First-principles data

At the SevenNet-0 (machine-learned potential) level, orthorhombic Hf2ZrTiO8 (Pmm2) shows a volume of the unit cell (12 atoms) of 133.0 Å³ and a volume per atom of 11.09 Å³.
According to r²SCAN, Mn2Cu5Au5 (C2/m) has a volume of the unit cell of 352.3 Å³ and a number of atoms in the cell of 24.
At the MS2 level, Sn3GeO8 (R-3) shows a volume of the unit cell (hexagonal axes, 36 atoms) of 377.3 Å³.
According to GGA-PBE, cubic Si4Ge3C (P-43m) has a volume of the unit cell (8 atoms) of 147.6 Å³ and a volume per atom of 18.45 Å³.
At the PBE+U level, monoclinic Ag3V2CrO6 (C2/m) shows a volume of the unit cell of 307.9 Å³ and a number of atoms in the cell of 24.
At the r²SCAN level, rhombohedral Mg2CoZn3 (R-3m) shows a volume of the unit cell (hexagonal axes) of 266.9 Å³, a number of atoms in the cell of 18 and a volume per atom of 14.83 Å³.
According to HSEsol, CaCu2TeBr2 (P21/c) has a volume of the unit cell (24 atoms) of 645.4 Å³ and a volume per atom of 26.89 Å³.
According to r²SCAN+rVV10, orthorhombic AuScTe2 (Amm2) has a volume of the unit cell (Z = 2) of 200.4 Å³.
At the r²SCAN+rVV10 level, cubic CsCuTeS3 (P2_13) shows a volume of the unit cell of 732.7 Å³ and a number of formula units Z of 4.
At the r²SCAN+D4 level, orthorhombic SbOCl (Ama2) shows a volume of the unit cell of 278.4 Å³ and a number of atoms in the cell of 12.
At the r²SCAN+rVV10 level, orthorhombic CsNiO2 (Ima2) shows a volume of the unit cell of 276.8 Å³ and a number of atoms in the cell of 16.
At the BEEF-vdW level, HfTiPd4 (Cmmm) shows a volume of the unit cell of 199.8 Å³ and a number of formula units Z of 2.
At the LDA level, monoclinic Na3Pb2 (C2/m) shows a volume of the unit cell (Z = 2) of 285.7 Å³.
At the GGA-PBEsol level, monoclinic Pb2SnTiO6 (P2_1/c) shows a volume of the unit cell of 254.3 Å³ and a number of atoms in the cell of 20.
At the GAM level, hexagonal HfNi6Ge6 (P6/mmm) shows a volume of the unit cell (Z = 1) of 170.7 Å³ and a volume per atom of 13.13 Å³.
At the r²SCAN+rVV10 level, PbBr2 (P4/nmm) shows a volume of the unit cell of 181.9 Å³, a number of atoms in the cell of 6 and a volume per atom of 30.32 Å³.
At the r²SCAN level, Pt4Ge (P-1) shows a volume of the unit cell (Z = 2) of 154.3 Å³.
At the r²SCAN level, SrIn2GeO6 (Ibca) shows a volume of the unit cell (Z = 16) of 2144 Å³ and a volume per atom of 13.40 Å³.
According to GGA-PBE, cubic Cs2WBr6 (Fm-3m) has a volume of the unit cell (Z = 4) of 1353 Å³.
According to r²SCAN, hexagonal Tb2Ni6Al9Sn (P6/mmm) has a volume of the unit cell of 276.3 Å³, a number of atoms in the cell of 18 and a volume per atom of 15.35 Å³.
According to HISS, tetragonal HfTiRuZn (I4/mmm) has a volume of the unit cell (Z = 4) of 256.8 Å³.
According to r²SCAN, tetragonal CdZrWO6 (P4_2nm) has a volume of the unit cell (18 atoms) of 227.7 Å³.
At the PET-OMat-S (machine-learned potential) level, monoclinic BaPtZnIn (Cm) shows a volume of the unit cell of 218.3 Å³ and a number of atoms in the cell of 8.
According to r²SCAN+rVV10, NdHf3S6 (I41/amd) has a volume of the unit cell of 1766 Å³, a number of atoms in the cell of 80 and a volume per atom of 22.08 Å³.